Calculated properties

| compound | symmetry | case | method | result |
|---|---|---|---|---|
| RbHBrI | Pm | on the lattice of CsHBrI | PBEsol | lowest optical phonon frequency at Γ (imaginary shown as negative) 23.17 cm-1; ε∞ (isotropic average) 2.789; orientationally averaged refractive index in the long-wavelength limit 1.670 |
| ScAgS2 | P3m1 | - | PBEsol | lowest optical phonon frequency at Γ (imaginary shown as negative) 59.76 cm-1; ε∞ (isotropic average) 8.908; orientationally averaged refractive index in the long-wavelength limit 2.985 |
| Mg2BeZn3Te6 | P3m1 | - | PET-OMat-S (machine-learned potential) | lowest optical phonon frequency at Γ (imaginary shown as negative) 23.28 cm-1; average lattice thermal conductivity at room temperature 7.168 W m⁻¹ K⁻¹; in-plane (⊥ c) lattice thermal conductivity at room temperature 7.583 W m⁻¹ K⁻¹; c-axis component of the lattice thermal conductivity tensor at room temperature 6.339 W m⁻¹ K⁻¹; orientation-averaged phonon thermal conductivity at room temperature for isotopically pure material 7.386 W m⁻¹ K⁻¹ |
| CsAgTe | P63/mmc | - | SevenNet-l3i5 (machine-learned potential) | lowest optical phonon frequency at Γ (imaginary shown as negative) 27.27 cm-1 |
| Cd6HfO8 | Fm-3m | - | r²SCAN | lowest optical phonon frequency at Γ (imaginary shown as negative) 56.27 cm-1 |
| FePtCu2 | I-4m2 | - | PBEsol | lowest optical phonon frequency at Γ (imaginary shown as negative) 147.3 cm-1 |
| γ-InSe | R3m | - | rVV10 | lowest optical phonon frequency at Γ (imaginary shown as negative) 37.71 cm-1 |
| PNO | P32 | - | r²SCAN | lowest optical phonon frequency at Γ (imaginary shown as negative) 166.8 cm-1; ε∞ (isotropic average) 3.267; orientationally averaged refractive index in the long-wavelength limit 1.807; Δn (ne − no) 0.030 |
| RhCuAl2 | P63mc | - | MACE-MPA-0 (machine-learned potential) | lowest optical phonon frequency at Γ (imaginary shown as negative) 71.91 cm-1 |
| Be2ZnHgS4 | P-42m | - | r²SCAN | lowest optical phonon frequency at Γ (imaginary shown as negative) 67.48 cm-1; ε∞ (isotropic average) 5.905; orientationally averaged refractive index in the long-wavelength limit 2.430; Δn (ne − no) 0.066 |
| Hf3S4Te2 | C2/m | - | r2SCAN+D3(BJ) | lowest optical phonon frequency at Γ (imaginary shown as negative) 31.82 cm-1 |
| B11 TiAu | P4/nmm | +2.25% shear strain between [110] and [001] | PET-OMat-S (machine-learned potential) | lowest optical phonon frequency at Γ (imaginary shown as negative) 93.78 cm-1 |
| Sr3PbH2 | Cmcm | - | HISS | lowest optical phonon frequency at Γ (imaginary shown as negative) 33.95 cm-1 |
| Ti6IrBi | Pm-3 | +1.5% biaxial strain in the (001) plane, other dimensions held | HSE06 | lowest optical phonon frequency at Γ (imaginary shown as negative) 89.49 cm-1 |
| Y3P2Bi | P-3m1 | - | PET-OMat-S (machine-learned potential) | lowest optical phonon frequency at Γ (imaginary shown as negative) 43.45 cm-1 |
| Sr2OIBr | Ima2 | ε_biax = +0.75% in the (100) plane | PBEsol | lowest optical phonon frequency at Γ (imaginary shown as negative) 38.62 cm-1; ε∞ (isotropic average) 3.773; orientationally averaged refractive index in the long-wavelength limit 1.942 |
| ZrAg5O3 | P31m | - | r²SCAN | lowest optical phonon frequency at Γ (imaginary shown as negative) 52.39 cm-1 |
| InB3P3Sb | P3m1 | - | r²SCAN | lowest optical phonon frequency at Γ (imaginary shown as negative) 59.94 cm-1 |
| CsRb2NbSe3Te | Cm | +2% uniaxial strain parallel to [010] | HSE06 | lowest optical phonon frequency at Γ (imaginary shown as negative) 24.17 cm-1 |
| Nb6MoZn | I4/mmm | - | HSE06 | lowest optical phonon frequency at Γ (imaginary shown as negative) 96.26 cm-1 |
| IrSiTe | P21/c | - | PET-OMat-S (machine-learned potential) | lowest optical phonon frequency at Γ (imaginary shown as negative) 87.12 cm-1 |
| InGa4Bi5 | I-4m2 | - | HSE06 | lowest optical phonon frequency at Γ (imaginary shown as negative) 27.82 cm-1 |
| MgLaRhSi2 | I-4m2 | - | MACE-MPA-0 (machine-learned potential) | lowest optical phonon frequency at Γ (imaginary shown as negative) 101.4 cm-1 |
| CdSiP2 | Pna21 | on the lattice of ZnSiP2 | HSE06 | lowest optical phonon frequency at Γ (imaginary shown as negative) 48.63 cm-1 |